DFT results

NH4CaBr3 (space group P21) by r2SCAN+rVV10 shifted to the HSE06 gap -> onset of direct absorption at 1 per μm 5.73 eV, calculated onset above band gap 0.07 eV, onset of direct absorption at 10 per μm 6.51 eV, direct absorption at 589 nm 0.00 per μm, efficiency of an ideal solar cell 0.5 μm thick by direct absorption 0.0 %
ordered In₀.₅Al₀.₅F₂ (space group I4/mcm) by r2SCAN shifted to the HSE06 gap -> onset of direct absorption at 1 per μm 4.05 eV, calculated onset above band gap 0.32 eV, onset of direct absorption at 10 per μm 4.10 eV, direct absorption at 589 nm 0.00 per μm, efficiency of an ideal solar cell 0.5 μm thick by direct absorption 0.0 %
Ca₄LiF₁₀ (space group C2/m) by r2SCAN shifted to the HSE06 gap -> onset of direct absorption at 1 per μm 3.76 eV, calculated onset above band gap 0.02 eV, onset of direct absorption at 10 per μm 3.99 eV, direct absorption at 589 nm 0.00 per μm, efficiency of an ideal solar cell 0.5 μm thick by direct absorption 0.4 %
VNaTeO₅ (space group P2₁/c) by r2SCAN shifted to the HSE06 gap -> onset of direct absorption at 1 per μm 4.31 eV, calculated onset above band gap 0.00 eV, onset of direct absorption at 10 per μm 4.38 eV, direct absorption at 589 nm 0.00 per μm, efficiency of an ideal solar cell 0.5 μm thick by direct absorption 0.0 %
Al₂CeBa₃O₈ (space group P-3m1) by r2SCAN shifted to the HSE06 gap -> onset of direct absorption at 1 per μm 3.62 eV, calculated onset above band gap 0.34 eV, onset of direct absorption at 10 per μm 3.97 eV, direct absorption at 589 nm 0.00 per μm, efficiency of an ideal solar cell 0.5 μm thick by direct absorption 0.8 %
TmNa₃Br₆ (space group C2) by r2SCAN+rVV10 shifted to the HSE06 gap (remark: 4f levels left out) -> onset of direct absorption at 1 per μm 6.00 eV, calculated onset above band gap 0.19 eV, onset of direct absorption at 10 per μm 6.17 eV, direct absorption at 589 nm 0.00 per μm, efficiency of an ideal solar cell 0.5 μm thick by direct absorption 0.0 %
TiPuF₆ (space group P-1) by r2SCAN+U shifted to the HSE06 gap -> onset of direct absorption at 1 per μm 3.35 eV, calculated onset above band gap 0.25 eV, onset of direct absorption at 10 per μm 3.65 eV, direct absorption at 589 nm 0.00 per μm, efficiency of an ideal solar cell 0.5 μm thick by direct absorption 2.4 %
Na₅AlP₂O₈F₂ (space group P-3) by r2SCAN shifted to the HSE06 gap -> onset of direct absorption at 1 per μm 7.88 eV, calculated onset above band gap 1.20 eV, onset of direct absorption at 10 per μm 8.51 eV, direct absorption at 589 nm 0.00 per μm, efficiency of an ideal solar cell 0.5 μm thick by direct absorption 0.0 %
Ga₂ZnGeN₄ (space group I-42m) by r2SCAN shifted to the HSE06 gap -> onset of direct absorption at 1 per μm 3.06 eV, calculated onset above band gap 0.06 eV, onset of direct absorption at 10 per μm 4.05 eV, direct absorption at 589 nm 0.00 per μm, efficiency of an ideal solar cell 0.5 μm thick by direct absorption 4.0 %
MgLaCsI₆ (space group P312) by r2SCAN+rVV10 shifted to the HSE06 gap -> onset of direct absorption at 1 per μm 4.21 eV, calculated onset above band gap 0.02 eV, onset of direct absorption at 10 per μm 4.35 eV, direct absorption at 589 nm 0.00 per μm, efficiency of an ideal solar cell 0.5 μm thick by direct absorption 0.0 %
Y₂PmK₃S₆ (space group C2/m) by r2SCAN+rVV10 shifted to the HSE06 gap (remark: 4f levels left out) -> onset of direct absorption at 1 per μm 3.86 eV, calculated onset above band gap 0.63 eV, onset of direct absorption at 10 per μm 3.95 eV, direct absorption at 589 nm 0.00 per μm, efficiency of an ideal solar cell 0.5 μm thick by direct absorption 0.2 %
AcO₂H₂I (space group P2₁/m) by r2SCAN+rVV10 shifted to the HSE06 gap -> onset of direct absorption at 1 per μm 5.02 eV, calculated onset above band gap 0.27 eV, onset of direct absorption at 10 per μm 5.78 eV, direct absorption at 589 nm 0.00 per μm, efficiency of an ideal solar cell 0.5 μm thick by direct absorption 0.0 %
C₁₆H₂₂N₈NiO₁₀ (space group P-1) by r2SCAN+rVV10 shifted to the HSE06 gap -> onset of direct absorption at 1 per μm 4.35 eV, calculated onset above band gap 0.22 eV, onset of direct absorption at 10 per μm 4.70 eV, direct absorption at 589 nm 0.00 per μm, efficiency of an ideal solar cell 0.5 μm thick by direct absorption 0.0 %
TmKSe₂ (space group R-3m) by r2SCAN+rVV10 shifted to the HSE06 gap (remark: 4f levels left out) -> onset of direct absorption at 1 per μm 3.75 eV, calculated onset above band gap 0.99 eV, onset of direct absorption at 10 per μm 3.81 eV, direct absorption at 589 nm 0.00 per μm, efficiency of an ideal solar cell 0.5 μm thick by direct absorption 0.3 %
Y₂LiCsO₄ (space group Cmcm) by r2SCAN shifted to the HSE06 gap -> onset of direct absorption at 1 per μm 5.48 eV, calculated onset above band gap 0.38 eV, onset of direct absorption at 10 per μm 5.94 eV, direct absorption at 589 nm 0.00 per μm, efficiency of an ideal solar cell 0.5 μm thick by direct absorption 0.0 %
BiPr₃Cs₄S₈ (space group R-3m) by r2SCAN+rVV10 shifted to the HSE06 gap (remark: 4f levels left out) -> onset of direct absorption at 1 per μm 3.36 eV, calculated onset above band gap 0.45 eV, onset of direct absorption at 10 per μm 3.76 eV, direct absorption at 589 nm 0.00 per μm, efficiency of an ideal solar cell 0.5 μm thick by direct absorption 1.8 %
CdC₂O₄·3H₂O (space group P-1) by r2SCAN+rVV10 shifted to the HSE06 gap -> onset of direct absorption at 1 per μm 5.59 eV, calculated onset above band gap 0.20 eV, onset of direct absorption at 10 per μm 6.50 eV, direct absorption at 589 nm 0.00 per μm, efficiency of an ideal solar cell 0.5 μm thick by direct absorption 0.0 %
C26H22O10 (space group P-1) by r2SCAN+rVV10 shifted to the HSE06 gap -> onset of direct absorption at 1 per μm 3.76 eV, calculated onset above band gap 0.02 eV, onset of direct absorption at 10 per μm 4.53 eV, direct absorption at 589 nm 0.00 per μm, efficiency of an ideal solar cell 0.5 μm thick by direct absorption 0.3 %
AlBa₂AsSe₅ (space group Pnma) by r2SCAN+rVV10 shifted to the HSE06 gap -> onset of direct absorption at 1 per μm 3.11 eV, calculated onset above band gap 0.21 eV, onset of direct absorption at 10 per μm 3.29 eV, direct absorption at 589 nm 0.00 per μm, efficiency of an ideal solar cell 0.5 μm thick by direct absorption 3.5 %
MoVLiO₆ (space group Cm) by r2SCAN shifted to the HSE06 gap -> onset of direct absorption at 1 per μm 4.22 eV, calculated onset above band gap 0.03 eV, onset of direct absorption at 10 per μm 4.55 eV, direct absorption at 589 nm 0.00 per μm, efficiency of an ideal solar cell 0.5 μm thick by direct absorption 0.0 %
C₉H₁₅NO₇S (space group P1) by r2SCAN+rVV10 shifted to the HSE06 gap -> onset of direct absorption at 1 per μm 7.19 eV, calculated onset above band gap 0.27 eV, onset of direct absorption at 10 per μm 8.78 eV, direct absorption at 589 nm 0.00 per μm, efficiency of an ideal solar cell 0.5 μm thick by direct absorption 0.0 %
NdSO₄Cl (space group P2₁/c) by r2SCAN shifted to the HSE06 gap (remark: 4f levels left out) -> onset of direct absorption at 1 per μm 6.72 eV, calculated onset above band gap 0.46 eV, onset of direct absorption at 10 per μm 7.04 eV, direct absorption at 589 nm 0.00 per μm, efficiency of an ideal solar cell 0.5 μm thick by direct absorption 0.0 %
CuSe₂O₄As₂F₁₂ (space group C2) by r2SCAN shifted to the HSE06 gap -> onset of direct absorption at 1 per μm 3.99 eV, calculated onset above band gap 0.09 eV, onset of direct absorption at 10 per μm 5.35 eV, direct absorption at 589 nm 0.00 per μm, efficiency of an ideal solar cell 0.5 μm thick by direct absorption 0.0 %
NH₄PbCl₃ (space group R3) by r2SCAN shifted to the HSE06 gap -> onset of direct absorption at 1 per μm 3.76 eV, calculated onset above band gap 0.25 eV, onset of direct absorption at 10 per μm 4.08 eV, direct absorption at 589 nm 0.00 per μm, efficiency of an ideal solar cell 0.5 μm thick by direct absorption 0.3 %
C10H8N4O6V (space group P21) by r2SCAN+rVV10 shifted to the HSE06 gap -> onset of direct absorption at 1 per μm 3.33 eV, calculated onset above band gap 0.23 eV, onset of direct absorption at 10 per μm 3.35 eV, direct absorption at 589 nm 0.00 per μm, efficiency of an ideal solar cell 0.5 μm thick by direct absorption 1.5 %
ordered Rb₀.₇₅Na₀.₂₅Br (space group Cmmm) by r2SCAN+rVV10 shifted to the HSE06 gap -> onset of direct absorption at 1 per μm 5.34 eV, calculated onset above band gap 0.02 eV, onset of direct absorption at 10 per μm 6.15 eV, direct absorption at 589 nm 0.00 per μm, efficiency of an ideal solar cell 0.5 μm thick by direct absorption 0.0 %
C4H12B10O4 (space group P-1) by r2SCAN+rVV10 shifted to the HSE06 gap -> onset of direct absorption at 1 per μm 6.56 eV, calculated onset above band gap 0.40 eV, onset of direct absorption at 10 per μm 7.00 eV, direct absorption at 589 nm 0.00 per μm, efficiency of an ideal solar cell 0.5 μm thick by direct absorption 0.0 %
CoBiF₅ (space group C2/c) by r2SCAN+U shifted to the HSE06 gap -> onset of direct absorption at 1 per μm 5.18 eV, calculated onset above band gap 0.47 eV, onset of direct absorption at 10 per μm 5.81 eV, direct absorption at 589 nm 0.00 per μm, efficiency of an ideal solar cell 0.5 μm thick by direct absorption 0.0 %
CuBF₅ (space group C2/c) by r2SCAN shifted to the HSE06 gap -> onset of direct absorption at 1 per μm 5.90 eV, calculated onset above band gap 0.76 eV, onset of direct absorption at 10 per μm 6.30 eV, direct absorption at 589 nm 0.00 per μm, efficiency of an ideal solar cell 0.5 μm thick by direct absorption 0.0 %
Gd3MgAlS7 (space group P63) by r2SCAN shifted to the HSE06 gap -> onset of direct absorption at 1 per μm 3.91 eV, calculated onset above band gap 0.47 eV, onset of direct absorption at 10 per μm 4.20 eV, direct absorption at 589 nm 0.00 per μm, efficiency of an ideal solar cell 0.5 μm thick by direct absorption 0.1 %
Ga₂NaRbCl₈ (space group R-3) by r2SCAN+rVV10 shifted to the HSE06 gap -> onset of direct absorption at 1 per μm 6.10 eV, calculated onset above band gap 0.02 eV, onset of direct absorption at 10 per μm 6.53 eV, direct absorption at 589 nm 0.00 per μm, efficiency of an ideal solar cell 0.5 μm thick by direct absorption 0.0 %
Tl₂IrNaH₆ (space group P-3m1) by r2SCAN shifted to the HSE06 gap -> onset of direct absorption at 1 per μm 3.17 eV, calculated onset above band gap 0.39 eV, onset of direct absorption at 10 per μm 3.39 eV, direct absorption at 589 nm 0.00 per μm, efficiency of an ideal solar cell 0.5 μm thick by direct absorption 2.5 %